First-principles data

compound	method	result
cubic YNiSb(110) on top of orthorhombic RuAl₂(111)	r2SCAN+rVV10 with HSE06 band edges	valence band lineup (YNiSb measured from RuAl₂) -0.65 eV; conduction band lineup (YNiSb measured from RuAl₂) -0.85 eV
orthorhombic GeSe(100) on top of monoclinic Lu₂Si₂O₇(010)	r2SCAN+rVV10 with HSE06 band edges	valence band lineup (GeSe measured from Lu₂Si₂O₇) 2.90 eV; conduction band lineup (GeSe measured from Lu₂Si₂O₇) -2.49 eV